DFT results

We ran r²SCAN on orthorhombic Ni3Al2 (space group Fdd2, no. 43) and found that its L* is 76, its a* is -1, its b* (CIELAB color) is 8 and its metric chroma C*ab is 8.